- UIrSi3 [I4mm], (100) surface, 4.1 Å film: PBEsol+D3(BJ) magnetic moment 0.39 μ_B/atom
- YNiGa3Ge [I4mm]: r²SCAN DOS(E_F) 0.36 per eV per atom
- CsSr2SbO [P4/mmm]: HSE calculated electronic band gap 0.41 eV
- C10H28Cl4N4O4 [P-1]: r2SCAN+rVV10 mean atomic volume 9.3 A^3/atom
- BaGeSi3O9 [P-6c2], Ba vacancy: r2SCAN with HSE06 band edges (remark: further charges may be stable) free-to-bound emission linewidth at 300 K (electron capture in charge state -1) 0.84 eV
- Cu2O(SeO4) [C2/m]: r²SCAN E_hull 18 meV per atom, E_coh 3.76 eV/atom, calculated density 4.70 g/cm³
- brownmillerite C2A: HSE calculated E_g^dir 5.32 eV
- Lu14RhHfW8O48 [P2]: r²SCAN mean atomic volume 11.8 A^3/atom
- MgMnB4 [Cmmm]: r²SCAN volume-specific absorption cross-section σ_abs/V of a small sphere in H₂O (400–700 nm) 12 μm²/μm³, volume-specific absorption cross-section σ_abs/V of a small sphere in H₂O (700–1350 nm) 2.8 μm²/μm³
- RhIr2Cu [P4mm]: r²SCAN volume-specific absorption cross-section σ_abs/V of a small sphere in H₂O (400–700 nm) 8.5 μm²/μm³, volume-specific absorption cross-section σ_abs/V of a small sphere in H₂O (700–1350 nm) 1.8 μm²/μm³
- CrAg5 [Cmmm]: PET-OMat-S (machine-learned potential) θ_D^el 216.1 K
- BiScIrO6 [P-31c], at 300 K: r²SCAN median heat-carrier MFP 9.1 nm, median v_g of heat-carrying phonons 2.0 km s⁻¹, median lifetime of the phonons responsible for heat conduction 5.4 ps
- La3PdAu2 [Cmmm]: r²SCAN bulk resistivity times mean free path along the axis where the product is largest 16.1 ×10⁻¹⁶ Ω m²
- In2SiF6 [Fmmm]: HSE high-frequency dielectric constant 3.21, refractive index 1.79, birefringence magnitude 0.167, sub-gap reflectivity R 0.080, electronic dipole polarizability 14.4 Å³ per formula unit
- WSb2O6 [P-1]: r2SCAN shifted to the HSE06 gap calculated absorption edge offset above E_g 0.80 eV, photon energy at which the direct absorption coefficient reaches 10 μm⁻¹ 3.56 eV, coefficient of direct absorption for 589 nm light 0.00 per μm, limiting efficiency of a 0.5-micrometre-thick solar cell based on the direct absorption spectrum 3.3 %
- LiAg2PCl6 [R3], -1% biaxial strain in the (0001) plane: HSE06+D3 lattice constant a 7.060 angstrom, c-axis lattice parameter 22.89 angstrom, calculated density 2.351 g/cm³, average nearest-neighbor distance 2.196 angstrom, shortest Cl nearest-neighbour distance 2.022 angstrom, maximum first-shell bond length around chlorine 2.562 angstrom
- largely disordered Al3Be/a-ZrO2 interface, with 4.5 O/nm² at the interface: r2SCAN with HSE06 band edges (remark: a learned potential made the glass; doubtful) p-type Schottky barrier 4.309 eV
- Nb9Te2S3 [P21/m]: r²SCAN bulk resistivity times mean free path along the axis where the product is largest 55.1 ×10⁻¹⁶ Ω m²
- Sr2CaTe3 [P-3m1]: r2SCAN+rVV10 and r2SCAN average longitudinal optical (LO) phonon energy 23 meV
- Sc6NbTe2 [P-62m]: r²SCAN bulk resistivity times mean free path along the axis where the product is largest 35.5 ×10⁻¹⁶ Ω m²
- Fm-3m SrSe(100) on R-3m Ca2PI(0001), fit 2: r2SCAN+rVV10 with HSE06 band edges valence band offset (film relative to the substrate) 0.701 eV, conduction band offset (film relative to the substrate) 1.32 eV
- GeSb2Se4 [R-3m]: r2SCAN shifted to the HSE06 gap + SOC long-wavelength refractive index 5.31, high-frequency dielectric constant 28.2, real refractive index (589 nm) 5.65, Δn(λ → ∞) 0.416, Δn at 589 nm 1.468, photon energy at which the direct absorption coefficient reaches 1 μm⁻¹ 0.65 eV
- Ba2ZnSbSe5 [Cmc2_1], Mössbauer hyperfine parameters of 121Sb: r2SCAN+rVV10 δ(Sb) relative to InSb -4.03 mm/s, quadrupole coupling eQV_zz at the Sb site 3.52 mm/s, electric field gradient V_zz at Sb -8.03 ×10²¹ V/m², antimony electric field gradient (EFG) asymmetry parameter 0.41
- gadolinium hafnate (Gd2Hf2O7) [C2/m], at 600 K: r²SCAN ω at 50% κ_ph accumulation (100 nm grains) 55 1/cm, ω at 90% κ_ph accumulation (100 nm grains) 345 1/cm